DFT results

| Crystal | Symmetry | Functional | Remark | Result |
|---|---|---|---|---|
| YPdCdGe<sub>2</sub> | I-4m2 | r²SCAN | - | crystallographic density D<sub>x</sub> 7.740 g/cm3; average nearest-neighbor distance 2.648 Å; cell parameter a 4.163 Å; cell length c 11.21 Å; mean distance between the cadmium site and the 4 closest atoms 2.627 Å |
| TiW<sub>2</sub>Ir | P4<sub>2</sub>/mmc | r²SCAN | - | crystallographic density D<sub>x</sub> 16.32 g/cm3; average nearest-neighbor distance 2.549 Å; cell parameter a 5.022 Å; cell length c 4.904 Å; mean distance between the tungsten site and the 14 closest atoms 2.895 Å |
| Sr<sub>2</sub>Pd<sub>3</sub>Ge<sub>4</sub>Si | P-4m2 | r²SCAN | - | crystallographic density D<sub>x</sub> 6.83 g/cm3 |
| Hf5Mn4Fe | P4/mmm | GGA-PBEsol | - | crystallographic density D<sub>x</sub> 12.85 g/cm3; average nearest-neighbor distance 2.694 Å; cell parameter a 3.112 Å; cell length c 15.58 Å; mean distance between the iron site and the 8 closest atoms 2.691 Å |
| Ga<sub>2</sub>Ti<sub>5</sub>N<sub>3</sub> | R-3m | r²SCAN | - | crystallographic density D<sub>x</sub> 5.72 g/cm3; energy above the convex hull of competing phases 13 meV/atom; E<sub>coh</sub> per atom 5.79 eV atom⁻¹; electronic DOS g(E<sub>F</sub>) 0.56 per eV per atom |
| Al3Se2S | P3m1 | r²SCAN+D3(BJ) | - | crystallographic density D<sub>x</sub> 3.159 g/cm3; average nearest-neighbor distance 2.396 Å; cell parameter a 3.678 Å; cell length c 24.32 Å; mean distance between the aluminum site and the 4 closest atoms 2.440 Å |
| AgCuHgGeSe<sub>4</sub> | I-4 | r²SCAN+rVV10 | - | crystallographic density D<sub>x</sub> 6.46 g/cm3; energy above the convex hull of competing phases 6 meV/atom |
| AgP<sub>3</sub>Se<sub>6</sub> | C2 | r²SCAN+D4 | - | crystallographic density D<sub>x</sub> 4.65 g/cm3; energy above the convex hull of competing phases 15 meV/atom |
| Si<sub>31</sub>O<sub>60</sub>(PO<sub>4</sub>) | C2 | r²SCAN | - | crystallographic density D<sub>x</sub> 2.31 g/cm3; E<sub>coh</sub> per atom 6.39 eV atom⁻¹ |
| Ta<sub>2</sub>CAs | P6<sub>3</sub>/mmc | r²SCAN | - | crystallographic density D<sub>x</sub> 13.12 g/cm3; energy above the convex hull of competing phases -1 meV/atom; E<sub>coh</sub> per atom 7.27 eV atom⁻¹; electronic DOS g(E<sub>F</sub>) 0.28 per eV per atom |
| germanium-arsenic-tellurium glass (31 at.% Ge, 32 at.% As and 37 at.% Te) | - | r²SCAN+rVV10 | a learned potential made the glass | dens. 5.234 g/cm3; E-modulus 26.169 GPa; average coordination number 2.943; average bond distance 2.582 Å; formation energy per atom (E<sub>form</sub>) 0.077 eV atom⁻¹ |
| Bi<sub>2</sub>Ni<sub>2</sub>S<sub>5</sub> | C2/m | r²SCAN+rVV10 | - | crystallographic density D<sub>x</sub> 6.39 g/cm3; energy above the convex hull of competing phases 59 meV/atom; E<sub>coh</sub> per atom 3.78 eV atom⁻¹ |